Task: estimate the GGA-PBEsol result for Cu4Al [I4/m].
Answer: volume of the conventional unit cell 118.3 Å³ and number of atoms in the cell 10